Calculated properties

* LaNiPtAl [R3m, No. 160]: DFT-r2SCAN states at the Fermi level per eV per atom of its element (La 5d) 0.64, states at the Fermi level per eV per atom of its element (La 4f) 0.097, states at the Fermi level per eV per atom of its element (Ni 3d) 0.38, states at the Fermi level per eV per atom of its element (Pt 5d) 0.19, states at the Fermi level per eV per atom of its element (Al 3p) 0.64
* Sc₃Ir₂Ga [P4/mmm, No. 123]: DFT-r2SCAN states at the Fermi level per eV per atom of its element (Sc 3d) 0.27, states at the Fermi level per eV per atom of its element (Ir 5d) 0.52, states at the Fermi level per eV per atom of its element (Ga 4s) 0.045, states at the Fermi level per eV per atom of its element (Ga 4p) 0.19